rMS-RPBEl gives IrNi5 in P-62m a magnetic moment per formula unit of 4.17 μB.
r2SCAN+U predicts that Cs₂KMoF₆ in Fm-3m, cubic (remark: the magnetic order is undecided) has a magnetic moment per formula unit of 3.0 μB.
r2SCAN meta-GGA gives Ca₂MnTaO₆ in P-1, triclinic a magnetic moment per formula unit of 0.00 μB.
r2SCAN meta-GGA gives Co₂PtCu₄ in R3m, rhombohedral (remark: another spin order may be lower) a total spin moment per formula unit of 3.97 μB.